BaNbTe3 (P63/mmc, hexagonal) | vdW-DF3-opt2 | magnetic moment per formula unit: 0.00 μB
CsRb3Co2O4 (Amm2, orthorhombic) | BEEF-vdW (remark: another spin order may be lower) | total spin moment: 6.0 μB/formula unit